CGeSn6 [P3m1] | HSE12s | cell volume (8 atoms) 226.8 Å³ | volume per atom 28.34 Å³
PPd2 [Fm-3m] | HSE06 | cell volume 182.1 Å³ | number of formula units Z 4
MgMoTeO6 [P21212] | r²SCAN+rVV10 | cell volume 232.6 Å³ | number of formula units Z 2
OTi2Zn [Cmcm] | r²SCAN | cell volume (Z = 4) 199.6 Å³